{"compound": "dysprosium gallium garnet (Dy₃Ga₅O₁₂)", "method": "BLYP", "unit cell volume (160 atoms) [Å³]": 1970}
{"compound": "MgYPt₂", "space_group": "Fm-3m, No. 225", "method": "DFT-r2SCAN", "unit cell volume (16 atoms) [Å³]": 299.2, "volume per atom [Å³]": 18.70}
{"compound": "P2O5", "space_group": "Fdd2", "method": "DFT-r2SCAN", "unit cell volume [Å³]": 708.4, "number of atoms in the cell": 56, "volume per atom [Å³]": 12.65}
{"compound": "Mn2O(PO4)", "space_group": "C2/c", "method": "r²SCAN+U", "unit cell volume (32 atoms) [Å³]": 369.6, "volume per atom [Å³]": 11.55}
{"compound": "MnPt₆Ga", "space_group": "P4/mmm, No. 123", "method": "DFT-r2SCAN", "unit cell volume (Z = 1) [Å³]": 119.6, "volume per atom [Å³]": 14.95}
{"compound": "HfRhPtZn", "space_group": "I-4m2, No. 119", "method": "OFR2", "unit cell volume (Z = 2) [Å³]": 122.4, "volume per atom [Å³]": 15.30}
{"compound": "Ge₇Sn", "space_group": "Amm2, No. 38", "method": "DFT-r2SCAN", "unit cell volume [Å³]": 389.7, "number of formula units Z": 2}
{"compound": "NiSi2", "space_group": "Fm-3m", "method": "SevenNet-l3i5 (machine-learned potential)", "unit cell volume [Å³]": 160.6, "number of formula units Z": 4}
{"compound": "willemite-II Si₃N₄", "method": "DFT (LDA)", "unit cell volume (28 atoms) [Å³]": 264.7}
{"compound": "CdI2-type GeI2", "space_group": "P-3m1", "method": "optB86b-vdW", "unit cell volume (3 atoms) [Å³]": 106.6, "volume per atom [Å³]": 35.52}
{"compound": "Al₃PAs₂", "space_group": "I-4m2, No. 119", "method": "DFT-PBEsol", "unit cell volume [Å³]": 265.4, "number of formula units Z": 2}
{"compound": "CdMg2O3", "space_group": "Cm", "method": "DFT-PBE", "unit cell volume (Z = 4) [Å³]": 329.2}